DFT results

HSE06+D3 predicts that ZnIn4P4S (space group R3m, #160) has a volume of 23.8 Å³/atom.

r2SCAN50+SOC gives CsCdTlCl6 (space group P312, #149) (biaxial ε∥ = -1.5%, (0001) plane) a calculated band gap of 6.53 eV.

v2-sregTM gives Mg2NiS4 (space group Imma, #74) a density of states within about 0.4 eV of the Fermi level of 0.479 states/eV per atom.

r2SCAN meta-GGA gives PdAl5 (space group I4/mcm) an absorption of a small sphere in water (400 to 700 nm) of 7.9 μm²/μm³ and an absorption of a small sphere in water (700 to 1350 nm) of 3.4 μm²/μm³.

r2SCAN shifted to the HSE06 gap + SOC gives KAtBr2 (space group R-3m, #166) a calculated onset above band gap of 0.64 eV, an onset of direct absorption at 10 per μm of 4.18 eV, a direct absorption at 589 nm of 0.00 per μm and an efficiency of an ideal solar cell 0.5 μm thick by direct absorption of 7.6 %.

r2SCAN meta-GGA gives Ag2AuAl (space group P4/nmm, #129) an electrons per atom (filled shells, Ag 4d) of 9.8, a band centre from the Fermi level (filled shells, Ag 4d) of -5.04 eV, an electrons per atom (filled shells, Au 5d) of 9.6, a band centre from the Fermi level (filled shells, Au 5d) of -5.58 eV, an electrons per atom (filled shells, Al 3p) of 2.5 and a band centre from the Fermi level (filled shells, Al 3p) of -4.62 eV.

r2SCAN meta-GGA predicts that CaAgRuF6 (space group P4_2nm, #102) has a field gradient Vzz (Ru) of -18.3 ×10²¹ V/m², a field gradient's asymmetry (Ru) of 0.06, a quadrupole coupling size (Ru) of 203 MHz and a highest NQR line (Ru) of 60.9 MHz.

r2SCAN meta-GGA predicts that ZrCrSi (space group Pnma, #62) has a calculated band gap of 0.00 eV.

r2SCAN meta-GGA predicts that Ti6IrPd5 (space group Immm, #71) has a resistivity times mean free path along worst axis of 13.4 ×10⁻¹⁶ Ω m².

r2SCAN+U gives Ca2NiF6 (space group P4_2/mnm, #136) a net moment of 0.22 μB/atom.

N12-SX predicts that MgCd2SeTe2 (space group Imm2) has a calculated band gap of 1.86 eV.

r2SCAN meta-GGA gives La2CuAu (space group Pmc2_1, #26) a colour CIELAB (L*) of 80, a colour CIELAB (a*) of 2, a colour CIELAB (b*) of 11 and a colour CIELAB (C*) of 12.

r2SCAN+rVV10 predicts that fcc Pd(111) covered by hexagonal WN(0001) has a work of separation of 6.17 J/m², a shortest distance across of 2.70 Å and a contact potential of 0.139 eV.

r2SCAN + SOC gives BaSrAsBr (space group R3m, #160) a r2SCAN gap with the coupling of 1.48 eV.

r2SCAN meta-GGA predicts that CeEuCo4Si4 (space group P4/mmm) has a site moments (Ce) of 0.68 μB, a site moments (Eu) of 6.65 μB and a site moments (Co) of -0.62 μB.

r2SCAN meta-GGA predicts that YScS2Br2 (space group Pmm2, #25) has a r2SCAN gap without the coupling of 2.53 eV.

r2SCAN with HSE06 band edges gives H at an interstitial site in trigonal potassium hexafluorogermanate a transition level above valence band (+1/-1) of 6.27 eV and a transition level below conduction band (+1/-1) of 2.47 eV.

DFT (PBEsol) gives BeSiP2 (space group Amm2, #38) a shear modulus (Hill average) of 63.87 GPa, a Young's modulus (Hill average) of 156.2 GPa, a Poisson's ratio (Hill average) of 0.223, a longitudinal speed of sound in a polycrystal of 8.477 km/s, a transverse speed of sound in a polycrystal of 5.061 km/s and an elastic Debye temperature of 655.2 K.

r2SCAN meta-GGA predicts that Fe3IrPd12 (space group P4/mmm, #123) has an energy of formation of -0.07 eV/atom.

r2SCAN meta-GGA predicts that Ca2Au15In2 (space group R-3m) has a mean interband ε2 from 800 to 2500 nm of 44.

HSE06+D3(BJ) predicts that a 2D sheet of W2Mo3S9Se (space group Cm, #8) (1 ML) has a calculated band gap of 2.17 eV.

r2SCAN meta-GGA predicts that CaNi2Pt (space group R-3m, #166) has a magnetisation of 0.19 T and a spin polarisation at Fermi level of -50 %.

PET-MAD-S 1.6 (machine-learned potential) predicts that NaLiZrF6 (space group P312) has a volume of 13.2 Å³/atom.

r2SCAN+rVV10 gives hexagonal TaSi2(10-11) covered by hexagonal NbSi2(10-11) a shortest distance across of 2.55 Å and a contact potential of 0.424 eV.

r2SCAN meta-GGA gives Ho2S3 (space group P21/m) an electronic permittivity of 6.06, an ionic permittivity of 9.36, a refractive index of 2.46, a birefringence of 0.017, a reflectance below the gap of 0.178 and an electronic polarisability of 17.5 Å³ per formula unit.

r2SCAN+U+rVV10 predicts that C4H12N2O10P2V2 (space group P2_1/c, #14) has an energy above hull of 95 meV/atom and a density of 2.41 g/cm³.

r2SCAN meta-GGA predicts that CaAg5Zn7 (space group Imm2) has a colour CIELAB (L*) of 92, a colour CIELAB (a*) of 1, a colour CIELAB (b*) of 6 and a colour CIELAB (C*) of 6.

PBEsol+SOC gives MoNi7 (space group Fm-3m, #225) a density of states within about 0.2 eV of the Fermi level of 1.350 states/eV per atom, a largest spin moment on one atom of 0.452 μB and a largest orbital moment on one atom, in size of 0.052 μB.

r2SCAN+U predicts that Gd2V2O7 (space group C2, #5) has a mean Bader basin volume (Gd) of 15.4 Å³, a mean Bader basin volume (V) of 8.1 Å³ and a mean Bader basin volume (O) of 16.7 Å³.

r2SCAN meta-GGA predicts that Hf4TiZn (space group P4/mmm, #123) has a mean Bader basin volume (Hf) of 21.1 Å³, a mean Bader basin volume (Ti) of 17.6 Å³ and a mean Bader basin volume (Zn) of 20.1 Å³.

r2SCAN+U predicts that T′-phase lanthanum cuprate has a largest atomic moment of 0.56 μB, a magnetisation of 0.00 T and a lead of parallel spins over the best other order of -153 meV per magnetic atom. As measured, La2CuO4 (Cmce) has an ordered moment of 0.5 μB (for Cu, approximate value).

HSE06 hybrid DFT predicts that Bi14O16(SO2)(SO4)4 (space group C2, #5) has a calculated band gap of 1.93 eV.